{"compound": "C₆H₁₀S₂", "space_group": "P2₁/c, #14", "method": "r2SCAN+D3(BJ)", "volume of the conventional unit cell (Z = 4) [Å³]": 756.1}
{"compound": "Ni₃PtSi₄", "space_group": "Pm, #6", "method": "DFT-r2SCAN", "volume of the conventional unit cell [Å³]": 101.8, "number of formula units Z": 1, "volume per atom [Å³]": 12.72}
{"compound": "ScYO₃", "space_group": "Cm, #8", "method": "MACE-MPA-0 (machine-learned potential)", "volume of the conventional unit cell [Å³]": 278.9, "number of atoms in the cell": 20}
{"compound": "RbKMg2Sb2", "space_group": "P4mm", "method": "MACE-MPA-0 (machine-learned potential)", "volume of the conventional unit cell (6 atoms) [Å³]": 203.5}